Simulation summary

K2NiPdF6 (P4/mmm) was studied in r²SCAN+U, where its maximum local magnetic moment equals 1.70 μB, its volume magnetization μ0M equals 0.00 T and its magnetic energy difference ΔE = E_other − EFM (lowest-energy other order) equals -205 meV per magnetic atom.